Simulation summary

We ran PBEsol on HfZrZnIn (P4mm) and found that its unit cell volume (4 atoms) is 76.96 Å³ and its volume per atom is 19.24 Å³. When AsBiMg2O6 (Cmcm) is calculated with r2SCAN, the unit cell volume is 523.2 Å³ and the number of formula units Z is 4. When silica sodalite (silicon dioxide) is calculated with r2SCAN, the unit cell volume is 714.2 Å³ and the number of formula units Z is 12. When CaYCd2 (Fm-3m) is calculated with LDA, the unit cell volume (16 atoms) is 392.8 Å³ and the volume per atom is 24.55 Å³. We ran HSE06 on Cu4Sn2Ti3 (P-62m) and found that its unit cell volume is 143.6 Å³, its number of formula units Z is 1 and its volume per atom is 15.95 Å³. When Mg5Y (P6/mmm) is calculated with PBEsol, the unit cell volume is 147.6 Å³ and the number of atoms in the cell is 6. We ran GFN1-xTB (tight binding) on Ge2SiSn (R3m) and found that its unit cell volume (hexagonal axes) is 612.5 Å³, its number of atoms in the cell is 24 and its volume per atom is 25.52 Å³. When As2GeHf2Si (P-4m2) is calculated with r2SCAN, the unit cell volume (6 atoms) is 108.2 Å³. When AuNi2 (P-3) is calculated with r2SCAN, the unit cell volume is 930.2 Å³, the number of formula units Z is 24 and the volume per atom is 12.92 Å³. When NOZr3 (R-3) is calculated with HSE06, the unit cell volume (hexagonal axes, Z = 6) is 427.1 Å³. We ran PBE0+SOC on BeZn2Te2Se (Cm) and found that its unit cell volume is 595.1 Å³ and its number of atoms in the cell is 24. We ran r2SCAN on Cs2F6KLa (Fm-3m) and found that its unit cell volume is 915.2 Å³, its number of atoms in the cell is 40 and its volume per atom is 22.88 Å³. When CdO4Sn3 (P4mm) is calculated with LDA, the unit cell volume (8 atoms) is 132.6 Å³. When CaO6TeZr (P312) is calculated with PET-MAD-S 1.6 (machine-learned potential), the unit cell volume is 123.6 Å³ and the number of formula units Z is 1. When As3Be2PSi2 (C2) is calculated with PBEsol, the unit cell volume (16 atoms) is 291.4 Å³ and the volume per atom is 18.21 Å³. We ran r2SCAN0 on SrB4O7 (strontium tetraborate) (Pmn21) and found that its unit cell volume (24 atoms) is 197.8 Å³. We ran SevenNet-l3i5 (machine-learned potential) on siderite (FeCO3) (R-3c) and found that its unit cell volume (hexagonal axes) is 305.5 Å³ and its number of formula units Z is 6. When Bi2FeO6Ru (Pmm2) is calculated with PBE (remark: doubtful), the unit cell volume is 139.6 Å³ and the number of atoms in the cell is 10. When CoNiSi4 (C2/m) is calculated with LDA, the unit cell volume is 295.8 Å³ and the number of atoms in the cell is 24. We ran PBEsol on LuMgPd2 (P4/mmm) and found that its unit cell volume (4 atoms) is 70.48 Å³. When Cu2I6Zr (Pc) is calculated with r2SCAN+D4, the unit cell volume is 650.7 Å³, the number of formula units Z is 2 and the volume per atom is 36.15 Å³. When LaLiO6Ru2 (P4/mmm) is calculated with PBE, the unit cell volume (Z = 1) is 121.0 Å³. We ran r2SCAN+rVV10 on LaSeSrTe (R3m) and found that its unit cell volume (hexagonal axes, 12 atoms) is 382.8 Å³. We ran r2SCAN on Ga3Na3O12Te2 (P2) and found that its unit cell volume is 255.2 Å³ and its number of formula units Z is 1. We ran r2SCAN on Ca5Y (P2/m) and found that its unit cell volume (Z = 2) is 494.3 Å³ and its volume per atom is 41.19 Å³. We ran r2SCAN on OsRu3 (P63/mmc) and found that its unit cell volume is 108.9 Å³ and its number of formula units Z is 2. When Be3MgSe4 (P-43m) is calculated with rSCAN, the unit cell volume is 154.3 Å³ and the number of formula units Z is 1. We ran PBE on Nb4AsP3 (P1) and found that its unit cell volume (8 atoms) is 131.2 Å³ and its volume per atom is 16.40 Å³. We ran PET-MAD-S 1.6 (machine-learned potential) on N8PbSi5 (Pm) and found that its unit cell volume is 159.8 Å³, its number of formula units Z is 1 and its volume per atom is 11.41 Å³. We ran MACE-MPA-0 (machine-learned potential) on CdTa (Cmme) and found that its unit cell volume is 156.6 Å³ and its number of atoms in the cell is 8. When BiO12Pb3V3 (Cc) is calculated with AM05, the unit cell volume (76 atoms) is 1278 Å³. We ran rigid-ion Morse (force field) on MgO2Zn (P4/nmm) and found that its unit cell volume is 74.32 Å³ and its number of formula units Z is 2.